Calculations on C3Ge5Si7Ta in R3m, rhombohedral with DFT-r2SCAN yield a cell volume V (hexagonal axes) of 827.5 Å³ and a number of formula units Z of 3.

Calculations on vanadium oxydifluoride in P1, triclinic with r2SCAN+U yield a cell volume V (Z = 6) of 299.3 Å³.

Calculations on Rb2Sb2Tl in C2/m, monoclinic with r2SCAN+rVV10 yield a cell volume V of 764.0 Å³, a number of formula units Z of 4 and a volume per atom of 38.20 Å³.

Calculations on Ca6F6O2S in P-31m, trigonal with rVV10 yield a cell volume V of 226.8 Å³, a number of formula units Z of 1 and a volume per atom of 15.12 Å³.

Calculations on Ag2NiW3 in P4/mmm, tetragonal with MS-B86bl yield a cell volume V of 90.16 Å³ and a number of formula units Z of 1.

With DFT-PBEsol, we obtain for La3O3Sb in C2/m, monoclinic a cell volume V (Z = 4) of 601.9 Å³.

With DFT-PBEsol, we obtain for nickel arsenide in Cmc21, orthorhombic a cell volume V of 332.7 Å³ and a number of formula units Z of 12.

Calculations on δ-AuSn in P63/mmc, hexagonal with DFT-PBEsol yield a cell volume V of 90.06 Å³, a number of atoms in the cell of 4 and a volume per atom of 22.52 Å³.

Calculations on Mn2Co3Au3 in Pmmm with MACE-MPA-0 (machine-learned potential) yield a cell volume V (8 atoms) of 115.5 Å³.

Calculations on GaK2Se6Tl in Cm, monoclinic with DFT-HSE06 yield a cell volume V (20 atoms) of 613.0 Å³.

Calculations on Fe2Ga2Ge in P-3m1, trigonal with DFT-HSE06 (remark: not the ground state) yield a cell volume V of 78.50 Å³, a number of atoms in the cell of 5 and a volume per atom of 15.70 Å³.

Calculations on ordered Cd0.75Hg0.25Te in Amm2, orthorhombic with DFT-PBEsol yield a cell volume V (16 atoms) of 579.9 Å³.